Compound, Space group, Functional, Result
tetragonal WVTi2N2, P4mm, HSE06, unit-cell volume 71.45 Å³; number of atoms in the cell 6
ilmenite-type SnMgO3, R-3, PBEsol, "unit-cell volume (hexagonal axes, Z = 6) 341.0 Å³; volume per atom 11.37 Å³"
trigonal SnCuAg2, P3m1, PET-OMat-S (machine-learned potential), unit-cell volume 74.35 Å³; number of atoms in the cell 4
tetragonal GaCu2TlS4, I-42m, r²SCAN, unit-cell volume (Z = 2) 325.6 Å³
hexagonal ZnCaOS, P63mc, HSE06, unit-cell volume (8 atoms) 139.8 Å³; volume per atom 17.47 Å³
Mg3Pd, Cmcm, r²SCAN, unit-cell volume (16 atoms) 308.0 Å³
cubic NbAg3S4, P-43m, PBE, unit-cell volume 225.5 Å³; number of atoms in the cell 8; volume per atom 28.19 Å³
bcc Ta, -, optB88-vdW, unit-cell volume (2 atoms) 36.39 Å³; volume per atom 18.19 Å³